Calculated properties

| Compound | Space group | System | Functional | Remark | Result |
|---|---|---|---|---|---|
| AgIrS₂O₈ | C2/m | point defect Ir_{Ag} | DD-RSH-CAM | further charges may be stable | transition level above valence band (+2/+1) 0.80 eV; transition level below conduction band (+2/+1) 5.07 eV; transition level above valence band (+1/0) 2.65 eV; transition level below conduction band (+1/0) 3.23 eV |
| cubic yttrium oxide | Ia3̄ | Ge_{Y}-V_{Y} complex | HSE06 | Ge_Y–v_Y(+2) can rearrange into a lower defect; the host may rearrange around Ge_Y–v_Y(+2); a lower state of Ge_Y–v_Y(+2) may be missing; the host may rearrange around Ge_Y–v_Y(+1) | transition level above valence band (+2/+1) 0.67 eV; transition level below conduction band (+2/+1) 4.98 eV |
| rhombohedral germanium telluride | - | point defect Ta_{Ge} | r²SCAN+rVV10 with HSE06 band edges | - | transition level above valence band (+3/+2) 0.16 eV; transition level below conduction band (+3/+2) 0.56 eV; transition level above valence band (+2/+1) 0.26 eV; transition level below conduction band (+2/+1) 0.47 eV; transition level above valence band (+1/0) 0.44 eV; transition level below conduction band (+1/0) 0.29 eV |
| calcium orthostannate | Imma | point defect Li_{Ca}, Wyckoff 4e, x = 0, y = 0.25, z = 0.61 | DD-RSH-CAM | further charges may be stable | transition level above valence band (0/-1) 2.15 eV; transition level below conduction band (0/-1) 3.33 eV |